compound; space group; method; result
Ge2Nb2O7; C2/m, No. 12; HSE06 hybrid DFT; cell volume V (22 atoms) 283.8 Å³
BaSrZnAsSb; Pm, No. 6; MACE-MPA-0 (machine-learned potential); "volume of the unit cell 337.1 Å³; number of formula units Z 2"
Y8SiTe3S3; R-3m, No. 166; r2SCAN+rVV10; unit cell volume (hexagonal axes, Z = 3) 1176 Å³
InGa3Sb4; R3m; DFT-LDA; "volume of the conventional unit cell (hexagonal axes) 699.0 Å³; number of formula units Z 3"
BiNbC2; P63mc, No. 186; PBE+D3(BJ); "unit cell volume 146.7 Å³; number of atoms in the cell 8"
YMnInO5; P4/nmm; r2SCAN+U; volume of the unit cell (Z = 2) 190.9 Å³
B2 MgGd; Pm-3m; MACE-MPA-0 (machine-learned potential); "conventional cell volume 55.85 Å³; number of atoms in the cell 2"
MgTiO3; C2/m, No. 12; SevenNet-0 (machine-learned potential); unit cell volume (20 atoms) 238.7 Å³
GaCl; Cmcm; optB86b-vdW; "conventional cell volume 195.0 Å³; number of atoms in the cell 8"
La2Pd2Si; Immm, No. 71; r2SCAN meta-GGA; "unit cell volume 223.0 Å³; number of formula units Z 2"
Sn2Pb2STe2Se; Pm, No. 6; rVV10; "volume of the conventional unit cell 256.8 Å³; number of formula units Z 1; volume per atom 32.10 Å³"
TiPdAs; P-62m, No. 189; MS-PBEl; "cell volume (Z = 3) 140.7 Å³; volume per atom 15.63 Å³"